Simulation summary

compound; space group; functional; result
Ta2Nb2Re3; I4/mmm, #139; PBEsol; "cell volume V 226.4 Å³; number of atoms in the cell 14"
ZrPtAl2; Cmcm, #63; r²SCAN; "volume of the conventional unit cell 273.6 Å³; number of atoms in the cell 16"
LiFePO4; Pnma; r2SCAN+U; "unit-cell volume 290.6 Å³; number of formula units Z 4"
AgCdBeInTe4; I-4, #82; r²SCAN; cell volume (16 atoms) 496.0 Å³
Al2CTe; Pna2_1, #33; r2SCANh; "volume of the unit cell 297.3 Å³; number of atoms in the cell 16"
Y2ScAlN4; C2/m, #12; r²SCAN; "unit-cell volume (16 atoms) 196.6 Å³; volume per atom 12.29 Å³"
C6H4S4; P-1; r2SCAN+D3(BJ); "unit cell volume 792.5 Å³; number of formula units Z 4"
TaCoGe2; P4/nmm, #129; HSE06; volume of the conventional unit cell (Z = 2) 115.5 Å³
AgIrPt4Al8; P2/m, #10; optPBE-vdW; "unit cell volume 224.0 Å³; number of atoms in the cell 14"
TlPt2S3; P-3m1, #164; r2SCAN+rVV10; "unit-cell volume (12 atoms) 255.4 Å³; volume per atom 21.28 Å³"
BaSrTi2O6; Fm-3m, #225; AM05; "unit cell volume (40 atoms) 491.6 Å³; volume per atom 12.29 Å³"
SrMg2Te3; P-3m1, #164; HSE06; "unit cell volume 177.3 Å³; number of atoms in the cell 6"